DFT results

[DFT (r2SCAN)] θ-CuGa2 (P4/mmm), Zn substituting for Cu, 1 in 8: density of states within about 0.4 eV of the Fermi energy = 0.251 states/eV per atom
[LDA (VWN)] cubic Ca3YAu4 (Im-3m): density of states within about 0.4 eV of the Fermi energy = 0.644 states/eV per atom
[r2SCAN+SOC] monoclinic La8Pt2Se2TeS3 (C2/m): density of states within about 0.4 eV of the Fermi energy = 0.661 states/eV per atom
[DFT (PBEsol)] hexagonal SrTiSn3 (P63/mmc): density of states within about 0.4 eV of the Fermi energy = 0.641 states/eV per atom
[hybrid DFT (HSE06)] tetragonal Sc3TiNi2 (P4/mmm): density of states within about 0.4 eV of the Fermi energy = 0.711 states/eV per atom
[DFT (r2SCAN)] orthorhombic LaMn2Si2N (Cmmm), [100] axis strained uniaxially by -1%: density of states within about 0.4 eV of the Fermi energy = 0.461 states/eV per atom, largest single-site spin moment (m_max) = 2.636 μB
[AM05] Zn2VSe2S2 (P-4), 2 + 2 superlattice: density of states within about 0.4 eV of the Fermi energy = 0.333 states/eV per atom, spin polarization near the Fermi level = 87.36 %, largest single-site spin moment (m_max) = 1.004 μB
[r2SCAN+SOC] monoclinic Mg2Y3Au3In (Cm): density of states within about 0.4 eV of the Fermi energy = 0.606 states/eV per atom
[HSEsol] trigonal CrHfAs2 (P-3m1), -2% isotropic strain within the (0001) plane: density of states within about 0.4 eV of the Fermi energy = 0.301 states/eV per atom, largest single-site spin moment (m_max) = 3.256 μB, strain energy per atom = 8.857 meV atom⁻¹, average in-plane stress (tensile positive) = -4.043 GPa
[MVS] monoclinic NbTi2Sn2S10 (C2/m): density of states within about 0.4 eV of the Fermi energy = 0.252 states/eV per atom
[DFT (r2SCAN)] orthorhombic Sr2Ir5Ge4 (Fmmm): density of states within about 0.4 eV of the Fermi energy = 0.340 states/eV per atom
[SOGGA11] fluorite-type PtAl2 (Fm-3m), Zn substituting for Pt, 25% Zn: density of states within about 0.4 eV of the Fermi energy = 0.355 states/eV per atom
[DFT (r2SCAN)] ε-tungsten semicarbide, substitutional Mg impurity at the W site (MgW), 1 of 18 replaced: density of states within about 0.4 eV of the Fermi energy = 0.457 states/eV per atom
[r2SCAN+SOC] La2Zn5Al3 (P-4m2): density of states within about 0.4 eV of the Fermi energy = 0.415 states/eV per atom
[r2SCAN+SOC] tetragonal Nb2WZn (P4/mmm): density of states within about 0.4 eV of the Fermi energy = 0.510 states/eV per atom
[hybrid DFT (HSE06)] cubic Ti3Te (Pm-3n), neutral Te-on-Ti antisite defect (TeTi), supercell of 32 atoms: density of states within about 0.4 eV of the Fermi energy = 0.800 states/eV per atom
[LAK] NbPt2 (Immm), In substituting for Pt, 1 in 18: density of states within about 0.4 eV of the Fermi energy = 0.492 states/eV per atom
[DFT (PBEsol)] orthorhombic TaNb (Pmm2): density of states within about 0.4 eV of the Fermi energy = 1.370 states/eV per atom, isotropic shear modulus μ (Hill approximation) = 55.10 GPa, Young's modulus (Voigt–Reuss–Hill average) = 151.1 GPa, maximum zone-centre vibrational frequency of the computational cell = 208.8 1/cm, ΔE relative to the Fd-3m configuration = -2.570 meV atom⁻¹, Poisson's ratio (Voigt–Reuss–Hill average) = 0.371
[DFT (r2SCAN)] monoclinic Zr2CdAu (P21/m): density of states within about 0.4 eV of the Fermi energy = 0.592 states/eV per atom
[DFT (PBEsol)] rhombohedral trinickel carbide, substitutional Cl impurity at the C site (ClC), x_Cl = 12.5%: density of states within about 0.4 eV of the Fermi energy = 0.636 states/eV per atom
[optB88-vdW] tetragonal Sr2TiPtO6 (P4/mcc): density of states within about 0.4 eV of the Fermi energy = 0.297 states/eV per atom
[rev-vdW-DF2] trigonal PtSe2O6F2 (P-3), at the lattice parameters of PtS2O6F2: density of states within about 0.4 eV of the Fermi energy = 0.458 states/eV per atom
[optB88-vdW] tetragonal hafnium diantimonide (HfSb2) (P4/nmm), neutral Sb monovacancy (VSb) (5-fold site), supercell of 24 atoms: density of states within about 0.4 eV of the Fermi energy = 0.408 states/eV per atom
[MVS] orthorhombic MgScZr2 (Pmm2): density of states within about 0.4 eV of the Fermi energy = 0.908 states/eV per atom
[DFT (r2SCAN)] rhombohedral SnSi6C2Ge5 (R3m), at 4.5 GPa: density of states within about 0.4 eV of the Fermi energy = 0.062 states/eV per atom
[DFT (PBEsol)] trigonal CoAuSn2 (P-3m1), substitutional Ru impurity at the Co site (RuCo), 1 of 9 replaced: density of states within about 0.4 eV of the Fermi energy = 0.589 states/eV per atom
[hybrid DFT (HSE06)] monoclinic SrAu3Ge (C2/m): density of states within about 0.4 eV of the Fermi energy = 0.337 states/eV per atom
[DFT (PBEsol)] tetragonal HfMoGa6 (P4/mmm), neutral Ga-on-Mo antisite defect (GaMo), supercell of 32 atoms: density of states within about 0.4 eV of the Fermi energy = 0.358 states/eV per atom
[r2SCAN+SOC] tetragonal TiNbAu (P4/nmm), neutral Nb-on-Ti antisite defect (NbTi), supercell of 24 atoms: density of states within about 0.4 eV of the Fermi energy = 0.849 states/eV per atom
[hybrid DFT (HSE06)] monoclinic Ag2Sb2MnSe6 (C2/m): density of states within about 0.4 eV of the Fermi energy = 0.271 states/eV per atom, spin polarization near the Fermi level = 14.64 %, largest single-site spin moment (m_max) = 4.565 μB
[mBEEF] monoclinic CaMgAg4In2 (C2/m): density of states within about 0.4 eV of the Fermi energy = 0.309 states/eV per atom
[DFT (PBEsol)] tetragonal CuAuAgIn (I-4m2), at 6 GPa: density of states within about 0.4 eV of the Fermi energy = 0.241 states/eV per atom